First-principles data

| Crystal | Symmetry | Functional | Result |
|---|---|---|---|
| ZnGa2SnN4 | Pc | r²SCAN | conventional cell volume (16 atoms) 197.8 Å³ |
| Mg2NCl (magnesium nitride chloride) | R-3m | r²SCAN | unit-cell volume (hexagonal axes, 12 atoms) 166.5 Å³; volume per atom 13.87 Å³ |
| BaSr2Pd2 | Cmc21 | PET-MAD-S 1.6 (machine-learned potential) | cell volume V 685.4 Å³; number of formula units Z 4 |
| ordered Hf0.125Ti0.875S | P-6m2 | r²SCAN | conventional cell volume 242.8 Å³; number of atoms in the cell 16; volume per atom 15.18 Å³ |
| Tl3GeTe3 | R-3 | r²SCAN+rVV10 | cell volume V (hexagonal axes, 42 atoms) 1393 Å³; volume per atom 33.17 Å³ |
| Ba2Bi2O7 | R-3m | r²SCAN+rVV10 | unit cell volume (hexagonal axes) 1083 Å³; number of formula units Z 6 |
| PdSi3P4 | I-42m | r²SCAN+rVV10 | cell volume 290.2 Å³; number of formula units Z 2; volume per atom 18.14 Å³ |
| ZrTiSi3Sb | Cmcm | r²SCAN | unit cell volume (24 atoms) 411.8 Å³; volume per atom 17.16 Å³ |
| HfSiC2 | P63mc | GGA-PBEsol | unit cell volume 103.8 Å³; number of formula units Z 2 |
| cubic perovskite caesium calcium bromide | - | AM05 | volume of the conventional unit cell (Z = 1) 186.4 Å³; volume per atom 37.28 Å³ |
| Pd6CuAu2Zn3 | Cmmm | HSE12+SOC | cell volume 354.3 Å³; number of formula units Z 2 |
| SrHg | Pm-3m | r²SCAN | volume of the unit cell (2 atoms) 62.78 Å³ |
| ZnCd3S2Se2 | Pm | GGA-PBE | unit cell volume 210.4 Å³; number of formula units Z 1 |
| NaLi2Sb | Fm-3m | SCAN | volume of the unit cell (Z = 4) 314.7 Å³ |
| LaPd4CuGa2 | R-3m | r²SCAN | unit cell volume (hexagonal axes) 414.5 Å³; number of formula units Z 3 |
| AcAu2 | P6/mmm | r²SCAN | volume of the conventional unit cell 78.93 Å³; number of atoms in the cell 3 |
| cuspidine-type La4Ga2O9 | - | r²SCAN+rVV10 | unit cell volume 970.8 Å³; number of atoms in the cell 60 |
| LaCuSn | P63mc | GGA-PBEsol | cell volume V (Z = 2) 142.1 Å³ |
| PrNi4As2 | P42/mnm | r²SCAN | unit-cell volume 204.3 Å³; number of atoms in the cell 14 |
| Cd2Zn3S2Se3 | R3m | HSE | conventional cell volume (hexagonal axes) 721.8 Å³; number of formula units Z 3 |
| Y2ScInN4 | P2/m | GGA-PBEsol | conventional cell volume (8 atoms) 104.7 Å³ |
| Sr2ZrTiO6 | P4/mmm | GGA-PBE | conventional cell volume 134.0 Å³; number of formula units Z 1 |
| AsS (arsenic monosulfide) | C2/m | HSE06+D3(BJ) | cell volume V (8 atoms) 179.8 Å³; volume per atom 22.47 Å³ |
| BaTb2O4 | Pnma | r²SCAN | unit cell volume 441.6 Å³; number of formula units Z 4 |